{"compound": "RuNbSb", "space_group": "F-43m", "method": "r²SCAN+rVV10, harmonic", "RMS displacement of Sb along one axis at 298 K (r2SCAN+rVV10) [Å]": 0.0621}
{"compound": "RuSb2Te", "space_group": "P21/c", "system": "element: Sb", "method": "r²SCAN+rVV10, harmonic", "RMS displacement of Sb along one axis at 298 K (r2SCAN+rVV10) [Å]": 0.072}